DFT results

Q: What does PBEsol give for LaTi2InC in P4/mmm (remark: another spin order may be lower)?
A: The magnetic moment is 0.58 μB per formula unit.

Task: estimate the r2SCAN result for Cs6MgGe8 in Pa-3.
Answer: magnetic moment 0.00 μB per formula unit

Q: What does r2SCAN give for RbNi2F6 in C2/c?
A: The magnetic moment is 0.00 μB per formula unit.

Q: What does PBEsol+SOC give for MgFeGa in I4mm (remark: not the ground state)?
A: The magnetic moment is 0.60 μB per formula unit.

Q: What does WC give for MnFeCo in I4mm?
A: The magnetic moment is 5.98 μB per formula unit.

Q: What does HSE06 give for HfZr2VN4 in C2 (remark: another spin order may be lower)?
A: The magnetic moment is 2.21 μB per formula unit.

Task: estimate the r2SCAN+rVV10 result for Ti10Sn3Sb3 in P-62m.
Answer: magnetic moment 2.28 μB per formula unit

Task: estimate the TM result for Fe2B in I4/mcm.
Answer: magnetic moment 3.77 μB per formula unit

Task: estimate the r2SCAN+SOC result for NbMnPtAl in F-43m (remark: another spin order may be lower).
Answer: magnetic moment 2.74 μB per formula unit

Q: What does HSEsol give for Pb7ZnGa16Te16Se16 in P1?
A: The magnetic moment is 0.00 μB per formula unit.

Task: estimate the PBEsol result for Ti2Co4CuRh in P4/mmm (remark: another spin order may be lower).
Answer: magnetic moment 0.89 μB per formula unit

Task: estimate the r2SCAN result for BiPO4 in P2_13.
Answer: magnetic moment 0.00 μB per formula unit